Simulation summary

[r2SCAN, quasi-harmonic to first order, at constant pressure, with the electrons' part, if any] CaB2C14 in Fmm2, No. 42: constant-pressure heat capacity C_p at 300 K computed with the r2SCAN functional = 167 J/(mol K)
[r2SCAN, quasi-harmonic to first order, at constant pressure, with the electrons' part, if any] CoSn-type NiIn: constant-pressure heat capacity C_p at 300 K computed with the r2SCAN functional = 49.0 J/(mol K)
[r2SCAN, quasi-harmonic to first order, at constant pressure, with the electrons' part, if any] HfGeO4 in I41/amd: constant-pressure heat capacity C_p at 300 K computed with the r2SCAN functional = 109.2 J/(mol K)
[r2SCAN, quasi-harmonic to first order, at constant pressure, with the electrons' part, if any] chalcopyrite-type zinc tin phosphide (ZnSnP2): constant-pressure heat capacity C_p at 300 K computed with the r2SCAN functional = 90.0 J/(mol K)
[r2SCAN, quasi-harmonic to first order, at constant pressure, with the electrons' part, if any] Nb5Pd4P4 in I4/m: constant-pressure heat capacity C_p at 300 K computed with the r2SCAN functional = 303 J/(mol K)
[r2SCAN, quasi-harmonic to first order, at constant pressure, with the electrons' part, if any] Sc3Au3Sb4 in I-43d, No. 220: constant-pressure heat capacity C_p at 300 K computed with the r2SCAN functional = 249 J/(mol K)
[r2SCAN+rVV10, quasi-harmonic to first order, at constant pressure, with the electrons' part, if any] Pd3Hg5Te in P-4m2, No. 115: constant-pressure heat capacity C_p at 300 K computed with the r2SCAN functional = 227.7 J/(mol K)
[r2SCAN, quasi-harmonic to first order, at constant pressure, with the electrons' part, if any] Zr4AlC2 in Cmcm: constant-pressure heat capacity C_p at 300 K computed with the r2SCAN functional = 150.5 J/(mol K)
[r2SCAN, quasi-harmonic to first order, at constant pressure, with the electrons' part, if any] Mn8Sn5 in Pnma: constant-pressure heat capacity C_p at 300 K computed with the r2SCAN functional = 324 J/(mol K)
[r2SCAN, quasi-harmonic to first order, at constant pressure, with the electrons' part, if any] TiMoB2 in Amm2, No. 38: constant-pressure heat capacity C_p at 300 K computed with the r2SCAN functional = 70.8 J/(mol K)
[r2SCAN+rVV10, quasi-harmonic to first order, at constant pressure, with the electrons' part, if any] AgSnSe2 (silver tin diselenide) in R-3m, No. 166: constant-pressure heat capacity C_p at 300 K computed with the r2SCAN functional = 102.0 J/(mol K)
[r2SCAN, quasi-harmonic to first order, at constant pressure, with the electrons' part, if any] Fe2MoAl in Fm-3m, No. 225: constant-pressure heat capacity C_p at 300 K computed with the r2SCAN functional = 93.2 J/(mol K)